Computed values

GAM gives MoGeSi (Fdd2) a cell volume V of 324.4 Å³, a number of atoms in the cell of 24 and a volume per atom of 13.52 Å³.
r2SCAN+SOC predicts that TiMo3 (Immm) has a cell volume V (8 atoms) of 124.4 Å³.